First-principles data

crystal; space group; case; method; result
Ni8As2P; C2/m, No. 12; -; r²SCAN; enthalpy of formation -0.26 eV/atom
NiHCl4; P-1, No. 2; -; r2SCAN+U+rVV10; "size of the H NMR quadrupolar coupling CQ 0.159 MHz; max. NQR freq. (H) 0.121 MHz"
CaNi4Ir; Cmmm, No. 65; -; r²SCAN; "unscreened Drude plasma energy 3.91 eV; minimum principal-axis bare plasma energy ħω_p,min 3.32 eV; lowest plasmon energy ħω_pl 8.89 eV; plasmonic FOM (−Re ε/Im ε) at 633 nm 0.29; total solar absorptance of an opaque surface 34 %; light transmittance τv of a 10 nm layer 19 %"
ordered Sr0.5Ca0.5Y2S4; R3m, No. 160; neutral S interstitial, 28-atom cell, from the pure elements; PET-OMat-S (machine-learned potential); formation energy E_f 0.50 eV
Y6MoO12; R-3, No. 148; -; HSE06; "calculated smallest valence-to-conduction band separation at the same k-point 3.71 eV; calculated energy gap including spin-orbit interaction 3.64 eV"
Sc2VAsO8; Amm2, No. 38; -; PBEsol; calculated smallest direct gap 3.144 eV
Mg4Nb2O9; P-3c1, No. 165; -; G0W0 with spin-orbit coupling; calculated energy band gap 6.07 eV
CsK2CdCl5; Immm, No. 71; -; r2SCAN+rVV10; "shortest Cd–Cl distance 2.54 Å; shortest K–Cl distance 3.04 Å; shortest Cs–Cl distance 3.71 Å"